{"compound": "Y2FeRuO7", "space_group": "Imma", "method": "r²SCAN+U", "hull distance [meV per atom]": 0.0, "electronic density of states at the Fermi level N(EF) [per eV per atom]": 0.008, "bare electronic specific heat coefficient γ [mJ/(mol K²)]": 0.21, "density [g/cm³]": 5.70}